First-principles data

We ran r²SCAN on Pu2LiF8 (C2/m) and found that its calculated energy gap is 0.00 eV. When AlWNb (Imma) is calculated with SCAN, the calculated energy gap is 0.00 eV. We ran GW (G0W0 from r2SCAN) on C9H8ClNO3 (P-1) (at 3 GPa) and found that its calculated energy gap is 5.10 eV. We ran PBEsol+DMFT on Al3ReTi2Sc2 (I-4m2) and found that its calculated energy gap is 0.00 eV. We ran vdW-DF-cx on ScSbSe3 (R3m) and found that its calculated energy gap is 0.74 eV. We ran HSE06 on CsNO2 (Cm) and found that its calculated energy gap is 4.53 eV. When TiBiSe2 (P2/c) is calculated with HSE06, the calculated energy gap is 0.00 eV. We ran BEEF-vdW on ZnCaO2 (P3121) and found that its calculated energy gap is 2.47 eV. We ran HSE06 on BeLiBO3 (P-1) and found that its calculated energy gap is 8.15 eV. When C4H12Br4CuN2 (C2/c) (at 9 GPa) is calculated with rVV10 (remark: doubtful: the cell isn't fully relaxed), the calculated energy gap is 0.22 eV. When Nb2ZrTaW4Si4 (Amm2) is calculated with MS-B86bl, the calculated energy gap is 0.00 eV. When B2AsP (P3m1) (SL with (m, n) = (3, 3)) is calculated with HSE06, the calculated energy gap is 1.52 eV. We ran LDA on CuFeSb2Te2 (Pmc21) (remark: not the ground state) and found that its calculated energy gap is 0.00 eV. When Pb3BaO4 (I4mm) is calculated with HSE06, the calculated energy gap is 2.77 eV. We ran GW (G0W0 from r2SCAN) on pseudobrookite TiFe2O5 and found that its calculated energy gap is 2.85 eV. In the lab, it shows a band gap of 2.3 eV (pseudobrookite). When C8H5Br3FNO (P-1) is calculated with HSE06, the calculated energy gap is 3.66 eV. When Rh3Pu (Pm-3m) ((110) biaxial strain, ε∥ = +3%, ε⊥ = 0) is calculated with rVV10, the calculated energy gap is 0.00 eV. Experiment gives unstrained Rh3Pu (AuCu3 type, Pm-3m) a band gap of 0 eV (metallic, no gap). When SrAlOsO6 (P312) is calculated with HSE06, the calculated energy gap is 1.52 eV. We ran rev-vdW-DF2 on the (100) surface of LaScP (I4/mmm) (4.2 Å film) and found that its calculated energy gap is 0.00 eV. When C4H20Cl6Ir2O6 (P-1) is calculated with HSE06+D3, the calculated energy gap is 3.73 eV. We ran HSE06 on the (010) facet of Cu3Co (C2/m) (thickness t = 7.4 Å) and found that its calculated energy gap is 0.00 eV. We ran HSE06 on CaSrBa2 (Imm2) and found that its calculated energy gap is 0.00 eV. When Zr2Pt2GeSi (R3m) is calculated with HSE06, the calculated energy gap is 1.66 eV. We ran HSE06 on MgAs2 (I4122) and found that its calculated energy gap is 1.52 eV.